{"formula": "Cs2Pt", "sg": "Fm-3m", "xc": "MACE-MPA-0+D3(BJ) (machine-learned potential)", "unit cell volume [Å³]": 557.5, "number of atoms in the cell": 12}
{"formula": "Hf3Sc2N4", "sg": "No. 164", "xc": "r2SCAN", "unit cell volume (9 atoms) [Å³]": 114.9, "volume per atom [Å³]": 12.77}
{"formula": "ZnBeEu2Si2", "sg": "No. 59", "xc": "r2SCAN", "unit cell volume [Å³]": 250.2, "number of atoms in the cell": 12}
{"formula": "ZrHfSrPbO6", "sg": "No. 216", "xc": "PBEsol", "unit cell volume (Z = 4) [Å³]": 561.3}
{"formula": "WMoO4", "sg": "P-6m2", "xc": "PBE+D3(BJ)", "unit cell volume (6 atoms) [Å³]": 69.02}
{"formula": "Zr2VGe6", "sg": "C222", "xc": "r2SCAN", "unit cell volume [Å³]": 304.5, "number of formula units Z": 2}
{"formula": "NiSrO3", "sg": "No. 186", "xc": "HSE06", "unit cell volume (10 atoms) [Å³]": 120.6}
{"formula": "TiS", "sg": "No. 187", "xc": "PBEsol", "unit cell volume [Å³]": 28.62, "number of formula units Z": 1}
{"formula": "MgSnPAs", "sg": "Cc", "xc": "LAK", "unit cell volume [Å³]": 431.3, "number of atoms in the cell": 16}
{"formula": "Mg2SSe", "sg": "No. 115", "xc": "PET-MAD-S 1.6+D3(BJ) (machine-learned potential)", "unit cell volume [Å³]": 96.35, "number of formula units Z": 1}
{"formula": "Cr2SiMoC4", "sg": "No. 156", "xc": "HSE06", "remark": "doubtful", "unit cell volume [Å³]": 92.88, "number of formula units Z": 1}
{"formula": "monoclinic β-MoO3", "xc": "BEEF-vdW", "unit cell volume [Å³]": 226.6, "number of atoms in the cell": 16}
{"formula": "InHgKBr6", "sg": "No. 149", "xc": "PBEsol", "unit cell volume [Å³]": 309.7, "number of atoms in the cell": 9}
{"formula": "SnInAg10", "sg": "No. 12", "xc": "HSE06", "unit cell volume (Z = 2) [Å³]": 443.9}
{"formula": "Zr3HfN4", "sg": "No. 164", "xc": "MACE-MPA-0 (machine-learned potential)", "unit cell volume (16 atoms) [Å³]": 193.8}
{"formula": "KF2", "sg": "No. 139", "xc": "r2SCAN", "unit cell volume (6 atoms) [Å³]": 99.18}
{"formula": "Ba2Au4ZnGaIn2", "sg": "C222", "xc": "BEEF-vdW", "unit cell volume [Å³]": 529.0, "number of atoms in the cell": 20, "volume per atom [Å³]": 26.45}
{"formula": "orthorhombic PdS2", "sg": "No. 61", "xc": "BEEF-vdW", "unit cell volume [Å³]": 257.4, "number of atoms in the cell": 12}
{"formula": "TaAlBa2O6", "sg": "No. 123", "xc": "PBE", "unit cell volume [Å³]": 131.5, "number of formula units Z": 1, "volume per atom [Å³]": 13.15}
{"formula": "MnGeTe2", "sg": "No. 47", "xc": "PBEsol", "unit cell volume [Å³]": 96.47, "number of formula units Z": 1}
{"formula": "CuLi5F6", "sg": "No. 12", "xc": "HSE06", "unit cell volume (24 atoms) [Å³]": 212.4}
{"formula": "mu-Co7Nb6", "sg": "No. 166", "xc": "r2SCAN", "unit cell volume (hexagonal axes, 39 atoms) [Å³]": 540.5}
{"formula": "NiFeSi", "sg": "No. 194", "xc": "r2SCAN", "unit cell volume (Z = 2) [Å³]": 66.96}
{"formula": "TiSnPb2O6", "sg": "No. 225", "xc": "PET-MAD-S 1.6 (machine-learned potential)", "unit cell volume (40 atoms) [Å³]": 514.4}